Calculated properties

Compound & Symmetry & Functional & Result \\
\hline
CoPdSi2Ge2 & R-3m & PET-OMat-S (machine-learned potential) & unit cell volume (hexagonal axes) 281.0 Å³; number of atoms in the cell 18 \\
NbRu3Al2 & P-3m1 & PET-OMat-S (machine-learned potential) & unit cell volume 86.61 Å³; number of formula units Z 1; volume per atom 14.44 Å³ \\
Pd4Ni5 & I4/mmm & r²SCAN & unit cell volume (Z = 2) 227.6 Å³; volume per atom 12.65 Å³ \\
C12H10Cl2N4Zn & C2/c & r2SCAN+rVV10 & unit cell volume (Z = 4) 1305 Å³ \\
Co2Pt5Ir3Si5 & R3m & PBEsol & unit cell volume (hexagonal axes, 45 atoms) 685.1 Å³ \\
W2MoO9 & Cmmm & PBE & unit cell volume (Z = 2) 368.9 Å³; volume per atom 15.37 Å³ \\
AgHgAl2O4 & P-6m2 & MACE-MPA-0 (machine-learned potential) & unit cell volume (8 atoms) 97.67 Å³ \\
HfIrAs & Pnma & r²SCAN & unit cell volume 196.0 Å³; number of atoms in the cell 12 \\
A-type Gd2O3 & - & rigid-ion Morse (force field) & unit cell volume 74.33 Å³; number of atoms in the cell 5 \\
ScFeGe & I4/mmm & PBEsol & unit cell volume (Z = 4) 187.7 Å³; volume per atom 15.64 Å³ \\
Rb2LaBiTe2S2 & P2/m & r²SCAN & unit cell volume 285.3 Å³; number of atoms in the cell 8 \\
Zn2MnP2O9 & I4cm & PBE+U & unit cell volume (56 atoms) 757.7 Å³ \\
HgPbO3 & R32 & PBE & unit cell volume (hexagonal axes, Z = 6) 458.3 Å³ \\
HgHCO3 & P-1 & HSE06+D3 & unit cell volume 167.0 Å³; number of formula units Z 2; volume per atom 13.92 Å³ \\
In4AlP3Sb2 & I-4m2 & PBEsol & unit cell volume 557.0 Å³; number of atoms in the cell 20; volume per atom 27.85 Å³ \\
Nb5N4 & P31m & r²SCAN & unit cell volume (Z = 6) 625.9 Å³; volume per atom 11.59 Å³ \\